Calculated properties

Ba3Ga4O9 in P-1, electrons
functional: HSE06 with spin–orbit coupling
Seebeck coefficient at 300 K (doping 1e+18 per cm³): -371 μV/K
Seebeck coefficient at 300 K (doping 1e+19 per cm³): -184 μV/K
Seebeck coefficient at 300 K (doping 1e+20 per cm³): -54 μV/K